Computed values

Q: What does r2SCAN+U give for NiO6Pb2Pd in R3, no. 146?
A: The electron DOS effective mass is 4.3 m_0, the Nc at room temperature is 2.2e+20 cm⁻³, the gap to the next-higher conduction band in the same spin channel is 0.08 eV, the hole effective mass mh* is 2.7 m_0, the valence band DOS mass is 9.2 m_0 and the Nv at room temperature is 7e+20 cm⁻³.

Q: What does r2SCAN+rVV10 give for Br3SmY in C2/m, no. 12?
A: The average volume per atom is 30.2 Å³/atom.

Q: What does HSE06 give for gamma-N5P3 in Imm2, no. 44?
A: The theoretical Eg^dir is 4.855 eV.

Q: What does r2SCAN+rVV10 give for amorphous Al95La5 oxynitride with 50% N (remark: a learned potential made the glass)?
A: The average Born dynamical charge of aluminum is 2.65 e, the average Born dynamical charge of lanthanum is 4.00 e, the average Born dynamical charge of nitrogen is -2.41 e and the average Born dynamical charge of oxygen is -2.11 e.

Task: estimate the WC result for AgO4PSr in Cmcm, no. 63.
Answer: average volume per atom 13.8 Å³/atom

Q: What does DD-PBE0 give for Br3OP in Pmn21, no. 31 (on the lattice of POCl3)?
A: The theoretical Eg^dir is 6.077 eV.

Task: estimate the HSE06+SOC result for Ag2GeS3 in Cmc21.
Answer: Seebeck coefficient α at 900 K without doping -658 μV/K

Task: estimate the r2SCAN result for Ca2CuPt2 in Immm, no. 71.
Answer: bulk modulus B 92 GPa